Calculated properties

Q: What does r²SCAN+rVV10 give for the potassium silver telluride KAgTe [P4/nmm, No. 129]?
A: The unit cell volume (Z = 2) is 178.4 Å³.

Task: estimate the DFT-LDA result for intermetallic Hg2Al [P21/m, No. 11].
Answer: unit cell volume (Z = 2) 123.6 Å³ and volume per atom 20.60 Å³